We ran r2SCAN with HSE06 band edges on V on Tm's site in RbTmO2 [R-3m] (in the growth that favours it most) and found that its E_f(q = +2, E_F = E_VBM) is -2.66 eV, its E_f(q = +1, E_F = E_VBM) is -0.57 eV, its E_f(q = 0, E_F = E_VBM) is 2.29 eV and its E_f(q = -1, E_F = E_VBM) is 6.14 eV.